Q: What does HSE06 give for Ag₂HfO₃ (P31m)?
A: The calculated bandgap is 2.2 eV.

Q: What does r2SCAN give for LaO₆ScTe (P3̄1c) (at 300 K)?
A: The lattice thermal conductivity κL is 5.8 W/m·K, the κL (isotopically pure) is 5.8 W/m·K, the κ_lat (grain size 100 nm) is 4.3 W/m·K, the lattice thermal diffusivity (D_lat) is 2.6 mm²/s, the isochoric volumetric heat capacity is 2.22 MJ/(m³ K) and the specific-heat-weighted anharmonic phonon linewidth in percent of frequency is 1.4.

Q: What does r2SCAN give for HfNbZn (Amm2)?
A: The C_abs/V of a small sphere in water (400–700 nm) is 12 μm²/μm³ and the C_abs/V of a small sphere in water (700–1350 nm) is 4.8 μm²/μm³.

Task: estimate the r2SCAN result for Ga₂MgZn (Cmcm).
Answer: calculated bandgap 0.0 eV

Q: What does r2SCAN+U give for Bi₃CoO₆ (Cmc2₁)?
A: The effective mass of electrons along the crystallographic c axis is 3.0 m_e and the electron effective mass along the a axis is 9.1 m_e.

Task: estimate the HSE06 result for FeMoO₆Y₂ (P2₁/c).
Answer: max. atomic moment 3.39 Bohr magnetons, magnetization 0.20 T and energetic preference for ferromagnetism over the lowest-lying alternative ordering -45 meV per magnetic atom

Task: estimate the r2SCAN result for Au₄La₃Zn₂ (Amm2).
Answer: Fermi-level DOS including spin-orbit effects 0.63 per eV per atom

Task: estimate the r2SCAN result for Ge₂NiY (Cmcm).
Answer: Tc (μ* = 0.10) 2.0 K and Tc (μ* = 0.16) 0.62 K